Na2MgCl4 (space group Pbam), (111) surface, ending in 2 Cl over Na, from the bulk band edges
functional: HSE06
surface electron affinity (EA): 1.67 eV